## Fe4MnCo2Pt intermetallic (P4/mmm)
r2SCAN meta-GGA results
unit cell volume: 98.97 Å³
number of atoms in the cell: 8
volume per atom: 12.37 Å³

## LaAg2Si2 (I4/mmm)
PET-OMat-S (machine-learned potential) results
unit cell volume (Z = 2): 199.0 Å³
volume per atom: 19.90 Å³

## magnesium zinc oxide (MgZnO2) (R-3m)
DFT (PBEsol) results
unit cell volume (hexagonal axes): 114.4 Å³
number of formula units Z: 3

## Ni3Al4 (C2/m)
DFT (PBE) results
unit cell volume (Z = 2): 202.8 Å³
volume per atom: 14.48 Å³

## C6H5BrN2 (P-1)
r2SCAN+D3(BJ) results
unit cell volume (Z = 2): 339.7 Å³

## GeSn2 (I-4m2)
DFT (PBEsol) results
unit cell volume: 370.1 Å³
number of formula units Z: 4

## Hf2Ir5Be2In intermetallic (P4/mbm)
r2SCAN meta-GGA results
unit cell volume (Z = 2): 290.8 Å³
volume per atom: 14.54 Å³

## lithium tungsten oxide (Li2W2O7) (P-1)
r2SCAN meta-GGA results
unit cell volume (Z = 2): 272.7 Å³
volume per atom: 12.40 Å³

## WGeV (I4mm)
SevenNet-l3i5 (machine-learned potential) results
unit cell volume (Z = 2): 87.81 Å³

## C6H8P2 (P2_1/c)
r2SCAN+D3(BJ) results
remark: doubtful: the cell isn't fully relaxed
unit cell volume: 326.3 Å³
number of atoms in the cell: 32

## zinc-blende GaAs
DFT (PBEsol) results
unit cell volume (Z = 4): 181.4 Å³

## gallium titanium oxide (GaTi3O6) (I-42d)
r2SCAN+U results
unit cell volume (80 atoms): 928.8 Å³
volume per atom: 11.61 Å³

## GdRu2Al10 (Cmcm)
r2SCAN meta-GGA results
unit cell volume (52 atoms): 839.3 Å³
volume per atom: 16.14 Å³

## CuGaC4P4 (P-43m)
PET-OMAD-S (machine-learned potential) results
unit cell volume (Z = 1): 294.1 Å³

## romarchite (SnO)
DFT-LDA results
unit cell volume (Z = 2): 65.87 Å³
volume per atom: 16.47 Å³

## In4C3 (R-3m)
r2SCAN meta-GGA results
unit cell volume (hexagonal axes, 21 atoms): 357.1 Å³

## Ca4Au3In intermetallic (Im-3m)
r2SCAN meta-GGA results
unit cell volume: 393.6 Å³
number of atoms in the cell: 16
volume per atom: 24.60 Å³

## Ga2AlAsSe3 (Cm)
DFT (PBEsol) results
unit cell volume: 336.6 Å³
number of atoms in the cell: 14

## SrHf(BO3)2 (R-3)
PBE0 results
unit cell volume (hexagonal axes, Z = 3): 365.7 Å³

## K3LiGe2Si2 (Pnma)
r2SCAN meta-GGA results
unit cell volume: 926.7 Å³
number of formula units Z: 4

## tantalum chromium nitride (TaCr2N) (Cmmm)
r2SCAN+rVV10 results
unit cell volume (8 atoms): 91.94 Å³

## barium hafnium nitride (BaHf4N6) (Cmmm)
r2SCAN meta-GGA results
unit cell volume (Z = 2): 364.5 Å³

## LiScPtSn (F-43m)
rMS-RPBEl results
unit cell volume (16 atoms): 274.7 Å³

## Cs2H2Te (C2/c)
DFT (PBEsol) results
unit cell volume: 672.6 Å³
number of atoms in the cell: 20
volume per atom: 33.63 Å³